Simulation summary

## MgZnO2 in Cmmm
SevenNet-l3i5 (machine-learned potential) results
conventional cell volume: 206.1 Å³
number of atoms in the cell: 16

## WRh2Al in P4/mmm
r2SCAN+D3(BJ)-ATM results
unit cell volume (4 atoms): 55.19 Å³

## Ge(SeO3)2 in P21/c
r²SCAN results
unit cell volume: 254.9 Å³
number of atoms in the cell: 18
volume per atom: 14.16 Å³

## Mg2Ni20B7 in Fm-3m
r²SCAN results
unit cell volume (116 atoms): 1118 Å³

## Nb3Co4Cu in I4/mmm
r²SCAN results
conventional cell volume: 207.7 Å³
number of formula units Z: 2

## ZnPb4S2Se3 in I-4m2
r²SCAN results
unit cell volume: 673.0 Å³
number of formula units Z: 2

## Li2PtH6 in Fm-3m
r²SCAN results
volume of the conventional unit cell: 300.6 Å³
number of atoms in the cell: 36

## SrCuF4 in I4/mcm
r2SCAN+U results
unit cell volume: 338.9 Å³
number of formula units Z: 4

## RbLiAcCl5 in C2/c
r2SCAN+rVV10 results
unit cell volume: 1052 Å³
number of formula units Z: 4

## NaLi2Cd3P3 in I-4m2
r²SCAN results
unit cell volume: 356.0 Å³
number of formula units Z: 2

## MgHgZn6SeSTe6 in Cm
r²SCAN results
cell volume: 893.5 Å³
number of formula units Z: 2
volume per atom: 27.92 Å³

## Cd12Ge17B8O58 in P-4
rev-vdW-DF2 results
unit-cell volume (Z = 1): 1071 Å³

## GaAlB2N4 in R3m
BLYP results
cell volume V (hexagonal axes): 210.7 Å³
number of atoms in the cell: 24

## NaTlSe in F-43m
r²SCAN results
conventional cell volume: 334.3 Å³
number of atoms in the cell: 12

## NbMo in Pm-3m
SevenNet-l3i5 (machine-learned potential) results
unit-cell volume: 34.14 Å³
number of formula units Z: 1

## MoAg8 in I4/mmm
r²SCAN results
volume of the unit cell (18 atoms): 316.2 Å³

## PbSn3Se8 in Cmmm
PET-OMat-S (machine-learned potential) results
unit-cell volume: 712.7 Å³
number of formula units Z: 2
volume per atom: 29.70 Å³

## Ba3La2Y2O9 in R3
HSE06 results
cell volume V (hexagonal axes, 48 atoms): 877.4 Å³

## Zr5C4N in R-3m
r²SCAN results
volume of the conventional unit cell (hexagonal axes): 387.0 Å³
number of formula units Z: 3

## LiCa3OsO6 in R-3c
HSE06 results
volume of the conventional unit cell (hexagonal axes, 66 atoms): 797.9 Å³

## NaNi2AlSe4 in I-42m
PET-OMat-S (machine-learned potential) results
conventional cell volume: 345.5 Å³
number of atoms in the cell: 16
volume per atom: 21.60 Å³

## cadmium germanium nitride (CdGeN2) in P3m1
PET-OMAD-S (machine-learned potential) results
unit cell volume: 53.51 Å³
number of atoms in the cell: 4

## Ba2CaB2N4 in R-3m
HSE06 results
conventional cell volume (hexagonal axes, 81 atoms): 1379 Å³
volume per atom: 17.02 Å³

## orthorhombic silicon diselenide
r2SCAN+D3(BJ) results
unit cell volume (Z = 4): 335.6 Å³
volume per atom: 27.97 Å³